DFT results

Q: What does r2SCAN give for orthorhombic CrB?
A: The longest distance from B to its first shell of neighbours is 1.770 Å.